Computed values

At the r2SCAN+rVV10 level, rhombohedral LiAgCl₂ (R3̄m) shows a unit-cell volume (hexagonal axes) of 225.2 Å³, a number of formula units Z of 3 and a volume per atom of 18.77 Å³.
According to PET-OMat-S (machine-learned potential), tetragonal Mn₄PdPtNi₄ (P4/m) has a unit-cell volume (10 atoms) of 129.1 Å³.
At the r²SCAN level, rhombohedral HgBe₄Te₄Se (R3m) shows a unit-cell volume (hexagonal axes, 30 atoms) of 715.2 Å³ and a volume per atom of 23.84 Å³.
At the r²SCAN level, monoclinic RbKTiO₃ (P2₁/m) shows a unit-cell volume of 199.6 Å³ and a number of atoms in the cell of 12.
At the r²SCAN level, Cu2In4SbPSe4 (C222) shows a unit-cell volume of 634.4 Å³ and a number of atoms in the cell of 24.
According to r2SCANh, rhombohedral BaHgO₂ (R3̄m) has a unit-cell volume (hexagonal axes, 12 atoms) of 284.8 Å³.
According to PET-OMat-S (machine-learned potential), rhombohedral Ta₃W₂C₅ (R3̄m) has a unit-cell volume (hexagonal axes, Z = 3) of 328.0 Å³.
According to MACE-MPA-0 (machine-learned potential), tetragonal Ga₈P₅N₃ (I4/mmm) has a unit-cell volume (Z = 2) of 452.9 Å³.
At the PBE level, orthorhombic HfTiN (Pmn2₁) shows a unit-cell volume of 84.02 Å³, a number of atoms in the cell of 6 and a volume per atom of 14.00 Å³.
According to r²SCAN, hexagonal Li₂Pd (P6/mmm) has a unit-cell volume (Z = 1) of 41.46 Å³ and a volume per atom of 13.82 Å³.
At the PET-OMat-S (machine-learned potential) level, Ti3Te4 (C2/m) shows a unit-cell volume of 342.2 Å³ and a number of atoms in the cell of 14.
According to EAM (force field), orthorhombic Fe₅PdNi₆ (Immm) has a unit-cell volume of 278.8 Å³ and a number of formula units Z of 2.
At the r²SCAN level, rhombohedral zirconium sulfocarbide (R3̄m) shows a unit-cell volume (hexagonal axes) of 371.8 Å³ and a number of atoms in the cell of 24.
At the rev-vdW-DF2 level, tetragonal Ag₃InSb₂ (I4/mmm) shows a unit-cell volume of 286.6 Å³ and a number of formula units Z of 2.
According to HSE06, monoclinic HgZn₃SeTe₂S (Pm) has a unit-cell volume of 211.2 Å³ and a number of formula units Z of 1.
At the HSE06 level, monoclinic Ir₇Ga₃ (C2/m) shows a unit-cell volume of 284.7 Å³, a number of atoms in the cell of 20 and a volume per atom of 14.24 Å³.
According to PET-MAD-S 1.6 (machine-learned potential), orthorhombic Ti₂Pt₃ (Cmcm) has a unit-cell volume (20 atoms) of 314.2 Å³.
According to PBEsol, LaPbAlTiO6 (P4/nmm) has a unit-cell volume of 228.6 Å³ and a number of atoms in the cell of 20.
At the r²SCAN level, orthorhombic Ho₄GaSbS₉ (Aea2) shows a unit-cell volume (120 atoms) of 2605 Å³.
At the r²SCAN level, rhombohedral Ba₃In₂O₆ (R3̄c) shows a unit-cell volume (hexagonal axes) of 1102 Å³, a number of atoms in the cell of 66 and a volume per atom of 16.70 Å³.
According to MEAM (force field), hexagonal FeCo₃ (P6̄m2) has a unit-cell volume (4 atoms) of 44.94 Å³ and a volume per atom of 11.24 Å³.
At the LDA level, trigonal HfSnTe₄ (P3m1) shows a unit-cell volume of 175.6 Å³ and a number of atoms in the cell of 6.
According to r²SCAN, cubic NbV₄W (F4̄3m) has a unit-cell volume (Z = 4) of 349.4 Å³.
At the PET-MAD-S 1.6+D3(BJ) (machine-learned potential) level, β-bismuth(I) iodide shows a unit-cell volume of 650.7 Å³, a number of formula units Z of 8 and a volume per atom of 40.67 Å³.
According to r²SCAN, orthorhombic Y₂IrSn₆ (Cmmm) has a unit-cell volume of 449.1 Å³ and a number of formula units Z of 2.
According to r²SCAN, cubic KTcO₃ (Pm3̄m) has a unit-cell volume (5 atoms) of 58.70 Å³.
At the r²SCAN level, rhombohedral CsRbCo₂O₅ (R3) shows a unit-cell volume (hexagonal axes, 27 atoms) of 571.3 Å³.
At the r2SCAN+rVV10 level, Na2CuAs (P63/mmc) shows a unit-cell volume of 153.3 Å³ and a number of formula units Z of 2.
At the r²SCAN level, tetragonal Mo₂AlB₂ (I4̄m2) shows a unit-cell volume (20 atoms) of 221.2 Å³.
At the HSE06 level, rhombohedral AuGaO₂ (R3̄m) shows a unit-cell volume (hexagonal axes, Z = 3) of 144.4 Å³.
According to r²SCAN, Cs3Au2Cl (Immm) has a unit-cell volume of 555.9 Å³ and a number of formula units Z of 2.
According to r2SCAN+rVV10, monoclinic LiV₂F₇ (C2/c) has a unit-cell volume (40 atoms) of 444.0 Å³.